Formula, Symmetry, Method, Volume per atom [Å3/atom]
cesium europium chloride (CsEu2Cl6), No. 162, r2SCAN+rVV10, 37